rock salt calcium selenide / PBEsol / conventional cell volume 202.0 Å³ / number of formula units Z 4
magnesium selenate (I-4, no. 82) / HSEsol / conventional cell volume (12 atoms) 226.4 Å³ / volume per atom 18.87 Å³
WAlO4 (C2/m, no. 12) / HSE06 / conventional cell volume 236.9 Å³ / number of formula units Z 4 / volume per atom 9.870 Å³
TaNi6Sn (P4/mmm, no. 123) / HSE06 / conventional cell volume (Z = 1) 97.90 Å³ / volume per atom 12.24 Å³
In2Ga2P3As (R3m, no. 160) / GFN1-xTB (tight binding) / conventional cell volume (hexagonal axes) 586.1 Å³ / number of formula units Z 3
Li2ZnAl2O5 (P21, no. 4) / r²SCAN / conventional cell volume (Z = 2) 207.6 Å³ / volume per atom 10.38 Å³
TiCuAl3 (P3m1) / PET-OMat-S (machine-learned potential) / conventional cell volume (Z = 1) 83.24 Å³
C14 HfFe2 / PET-OMat-S (machine-learned potential) / conventional cell volume (12 atoms) 167.0 Å³
ZrHg2Al5 (Pmma, no. 51) / r²SCAN / conventional cell volume 309.1 Å³ / number of atoms in the cell 16
BaPbTi2O6 (I4mm, no. 107) / r²SCAN / conventional cell volume (20 atoms) 259.5 Å³
Ag2GeSiSe4 (Pmn21, no. 31) / r²SCAN+rVV10 / conventional cell volume 392.6 Å³ / number of formula units Z 2
Ta5NbN6 (Cm, no. 8) / r²SCAN / conventional cell volume (24 atoms) 273.2 Å³ / volume per atom 11.38 Å³
thorium monotelluride (Fm-3m, no. 225) / r²SCAN+rVV10 / conventional cell volume 249.4 Å³ / number of formula units Z 4
Hf4FeZn (P4/mmm, no. 123) / r²SCAN+rVV10 (remark: doubtful: a missing or small moment may come from starting with too little spin, or none) / conventional cell volume (Z = 1) 109.4 Å³
KScSTe (R3m, no. 160) / LAK / conventional cell volume (hexagonal axes, 12 atoms) 337.7 Å³
ZnPbSSe (P3m1, no. 156) / PBEsol / conventional cell volume (4 atoms) 109.9 Å³
ordered Ga0.25Al0.75Sb (Amm2, no. 38) / PET-MAD-S 1.6 (machine-learned potential) / conventional cell volume 470.5 Å³ / number of atoms in the cell 16
potassium trifluoroberyllate (P212121, no. 19) / PBE / conventional cell volume 314.2 Å³ / number of formula units Z 4 / volume per atom 15.71 Å³
Al4ZrTiO10 (Amm2, no. 38) / r²SCAN+D3(BJ)-ATM / conventional cell volume 338.5 Å³ / number of formula units Z 2
Rb3Mn2F9 (C2, no. 5) / r²SCAN+U / conventional cell volume (Z = 2) 434.3 Å³
Li5TiP3 (Imm2, no. 44) / r²SCAN+rVV10 / conventional cell volume (Z = 2) 299.0 Å³ / volume per atom 16.61 Å³
SrCaPb2TeSe3 (Pm, no. 6) / PBEsol / conventional cell volume 237.0 Å³ / number of formula units Z 1 / volume per atom 29.62 Å³
Ir4AlGa3 (Im-3m, no. 229) / PET-MAD-S 1.6 (machine-learned potential) / conventional cell volume 219.8 Å³ / number of formula units Z 2
γ-TiCu / PBEsol / conventional cell volume 55.30 Å³ / number of atoms in the cell 4
YCuSi (P-6m2, no. 187) / PET-OMat-S (machine-learned potential) / conventional cell volume (Z = 1) 56.57 Å³ / volume per atom 18.86 Å³
Li2ZnGe (F-43m) / LDA / conventional cell volume 213.4 Å³ / number of atoms in the cell 16
KNb(BO3)2 (R-3, no. 148) / r²SCAN+rVV10 / conventional cell volume (hexagonal axes) 366.3 Å³ / number of atoms in the cell 30
Si2GeSn (Fmm2, no. 42) / PET-OMAD-S (machine-learned potential) / conventional cell volume 404.1 Å³ / number of formula units Z 4
Dy(OH)2Br (P21/m) / r²SCANh / conventional cell volume (Z = 2) 152.2 Å³
Pb4Fe6O13 (Fmm2) / PBE+U / conventional cell volume (Z = 4) 1718 Å³
Sc4O5 (I4/m, no. 87) / r²SCAN / conventional cell volume (Z = 2) 209.2 Å³
PbSbO2I (Cmcm) / MACE-MPA-0+D3(BJ) (machine-learned potential) / conventional cell volume (Z = 4) 434.5 Å³ / volume per atom 21.72 Å³